| Crystal | Symmetry | Case | Method | Remark | Result |
|---|---|---|---|---|---|
| Na2S(111) [Fm-3m] deposited on GaAs(100) [F-43m], lattice match 4 | - | - | r²SCAN+rVV10 | - | W_sep 0.558 J/m²; minimum distance across the interface d_min 2.26 Å; interface dipole -1.72 eV |
| Y2AsO(0001) surface | #166 | - | r²SCAN+rVV10 | - | specific surface energy 0.83 J/m² |
| Y3NiPt2In3 | P-62m | - | r²SCAN | - | optical absorption per unit volume of a small spherical particle in water between 400 and 700 nm 16 μm²/μm³; optical absorption per unit volume of a small spherical particle in water between 700 and 1350 nm 6.3 μm²/μm³ |
| Zr2Co6B | #225 | - | r²SCAN | - | shear modulus G 90.6 GPa; Young modulus 238 GPa; Poisson's ratio ν 0.31; ρ 8.54 g/cm^3; bulk modulus (K) 210 GPa; AU 0.23 |
| Ba5Se4S | #71 | - | r²SCAN+rVV10 | - | elastic stiffness constant C44 16.4 GPa; elastic stiffness constant C55 41.5 GPa; elastic stiffness constant C66 16.5 GPa |
| GaPBr | #166 | - | r²SCAN+rVV10 | - | energy above the convex hull 27 meV atom⁻¹; E_coh 3.29 eV per atom; ρ 4.03 g/cm^3 |
| CoPt2 | #63 | - | r²SCAN | - | shear modulus G 88.6 GPa; Young modulus 236 GPa; Poisson's ratio ν 0.33; ρ 17.5 g/cm^3; bulk modulus (K) 230 GPa; AU 0.67 |
| InGaO3 II | - | -1.5% uniaxial strain along [11-20] | r²SCAN | - | lowest ω_opt(Γ) (< 0 if imaginary) 85.57 cm-1; mean high-frequency relative permittivity 4.080; mean long-wavelength refractive index 2.020 |
| Ga2GeS4 | #66 | - | HSE06 | - | optical permittivity ε_opt 8.03; refractive index 2.83; optical anisotropy Δn 0.104; R (below Eg) 0.229; electronic polarizability αe 24.7 Å³ per formula unit |
| Cs2URe3O12 | #166 | - | r²SCAN+U | - | Re spin moment magnitude (with SOC) 0.30 μB; total ms (with SOC) 1.98 μB per formula unit |
| Sc2RhPt5 | Pbam | - | r²SCAN | - | worst-axis ρ0λ 10.7 ×10⁻¹⁶ Ω m² |
| BiPd6O8 | Fm-3m | - | r²SCAN | - | optical absorption per unit volume of a small spherical particle in water between 400 and 700 nm 12 μm²/μm³; optical absorption per unit volume of a small spherical particle in water between 700 and 1350 nm 2.5 μm²/μm³ |
| SrCr(PO4)2 | #12 | - | r²SCAN+U | has imaginary modes; without LO-TO splitting | top zone-centre optical mode 1172 cm-1 |
| Na2AlF5 | #12 | - | HSE06 | - | atomic volume 12.4 A^3/atom |
| LiCrV(PO4)2F2 | #1 | - | r²SCAN with spin–orbit coupling | - | spin-only saturation magnetization μ₀M_s 0.28 T |
| Lu2SbSe | R-3m | - | G₀W₀@r²SCAN | - | inelastic lifetime τ of 2 eV electrons in the G0W0 approximation 6.6 fs; λ_IMFP of electrons at an energy of 2 eV (G0W0) 3.4 nm; λ_IMFP of electrons at an energy of 5 eV (G0W0) 0.9 nm; inelastic lifetime τ of 2 eV holes in the G0W0 approximation 18.6 fs; hole IMFP at 2 eV (G0W0) 8.5 nm |
| C30H30O4 | #2 | - | HSE06 | - | computed bandgap energy 1.75 eV |
| Y3Co2Si7 | #38 | - | r²SCAN | - | L* (CIELAB colour) 79; redness (a*) -4; b* (CIELAB color) 2; CIELAB chroma 4 |
| Ba3As2O8 | #166 | - | WC | - | conduction-band effective mass 0.40 mₑ |
| MgZnS2 | P-4m2 | interstitial O | the study of a defect (r²SCAN, against HSE06's band edges) | - | mid-gap defect formation energy in the most favourable chemical-potential limit 1.85 eV; midgap interstitial formation energy E_form relative to the elemental phase -0.74 eV |
| N | #2 | +1.5% uniaxial strain along [010], other dimensions held | rev-vdW-DF2 | doubtful | directional harmonic mean hole mass ⟨1/mh*⟩⁻¹ 5.101 mₑ |
| Ni2Rh2IrPt2 | C2/m | - | r²SCAN | - | nearest-neighbour spacing d(Ni–Ni) 2.57 Å; minimum Ni–Rh interatomic distance 2.59 Å; minimum Rh–Ir interatomic distance 2.63 Å; minimum Ir–Pt interatomic distance 2.65 Å |
| CsCuUTe3 | #63 | - | r²SCAN+rVV10 | - | computed bandgap energy 0.54 eV |
| Bi3SbS2Se2Te2 | Cm | - | HSE06+D3(BJ) | - | computed bandgap energy 0.44 eV |
| NiMnTi2O6 | #146 | - | r²SCAN+U | - | shear modulus G 78 GPa; Young modulus 205 GPa |
| Zr5Ti7O24 | #7 | Ti vacancy, site 2a at 0.35 0.08 0.75 | r²SCAN with HSE06 band edges | - | charge-state transition level (+4/+3) referenced to the VBM 0.58 eV; charge-state transition level (+4/+3) under the CBM 4.26 eV; charge-state transition level (+1/0) referenced to the VBM 1.53 eV; charge-state transition level (+1/0) under the CBM 3.31 eV; charge-state transition level (0/-4) referenced to the VBM 1.84 eV; charge-state transition level (0/-4) under the CBM 2.99 eV |
| NdS(100) [Fm-3m] deposited on In(101) [I4/mmm] | - | - | r²SCAN+rVV10 | - | W_sep 1.02 J/m²; minimum distance across the interface d_min 3.28 Å; work function of NdS minus that of In -1.62 eV |
| Sr2Pd3In2 | #12 | - | r²SCAN | - | interband ε2 at 0.5 eV 58; interband ε2 at 0.75 eV 48; interband ε2 at 1 eV 34; interband ε2 at 1.25 eV 25; interband ε2 at 1.5 eV 16; interband ε2 at 2 eV 9.5 |
| BaSnV2O8 | #164 | - | PBEsol+U | doubtful | conduction-band effective mass 3.27 mₑ |
| PdHfF6 | #225 | - | r²SCAN | - | largest magnetic moment from the spin density integrated over an atomic sphere 1.48 μB |
| TiVP | #62 | - | r²SCAN | - | principal EFG component Vzz at the Ti site -1.14 ×10²¹ V/m²; electric field gradient asymmetry η at the titanium nucleus 0.82; magnitude of the Ti quadrupole coupling constant 6.83 MHz; highest Ti NQR frequency 1.36 MHz; principal EFG component Vzz at the V site -2.96 ×10²¹ V/m²; electric field gradient asymmetry η at the vanadium nucleus 0.01 |
| Cu2CdSnSeS3 | #8 | at 300 K | r²SCAN | - | third- to second-order force ratio F3/F2 in percent at classical thermal displacements 23; four-phonon percentage of the total scattering rate of heat-carrying phonons 18; coherences' conductivity κC as a percentage of total lattice thermal conductivity 2 |